{"compound": "Ga3PTe3", "space_group": "Cm", "method": "HSE06 + spin-orbit coupling", "undoped σ/τ along the least conducting axis at 300 K [×10¹⁸ per Ω m s]": 0.00044, "undoped σ/τ along the least conducting axis at 600 K [×10¹⁸ per Ω m s]": 0.056, "undoped σ/τ along the least conducting axis at 900 K [×10¹⁸ per Ω m s]": 0.39}
{"compound": "ruarsite (RuAsS)", "space_group": "P21/c", "method": "r2SCAN shifted to the HSE06 gap", "index of refraction at 589 nm along a principal axis tilted 27° from a": 4.73, "index of refraction along b at a wavelength of 589 nm": 5.19, "refractive index at 589 nm at 48° to the c axis": 5.38}
{"compound": "Cs2AgFeCl6", "space_group": "Fm-3m", "method": "EV93", "remark": "not the ground state", "net spin moment [μB/atom]": 0.50}
{"compound": "NbGe2 on InP(110)", "method": "DFT-r2SCAN", "interfacial energy σ [J/m2]": 0.98}
{"compound": "neptunium selenide NpSe", "space_group": "Fm-3m", "method": "r2SCAN+rVV10", "V/N [Å³/atom]": 25.4}
{"compound": "Ga4TeSeS2", "space_group": "Cm", "system": "+2% isotropic strain within the (100) plane", "method": "DFT (LDA)", "V/N [Å³/atom]": 24.5}
{"compound": "Mg5Ga2As6", "space_group": "Pbam", "method": "DFT-r2SCAN", "n(Ga 4s) per atom summed over filled states": 1.1, "centre of gravity of the occupied Ga 4s states with respect to the Fermi energy [eV]": -7.94, "n(Ga 4p) per atom summed over filled states": 2.0, "n(As 4s) per atom summed over filled states": 1.7, "centre of gravity of the occupied As 4s states with respect to the Fermi energy [eV]": -11.16, "n(As 4p) per atom summed over filled states": 4.3}
{"compound": "TlZrF5", "space_group": "P21/c", "method": "r2SCAN shifted to the HSE06 gap", "index of refraction along b at a wavelength of 589 nm": 1.74, "index of refraction at 589 nm for light polarized perpendicular to the ab-plane": 1.75, "refractive index n along [100] at λ = 589 nm": 1.77}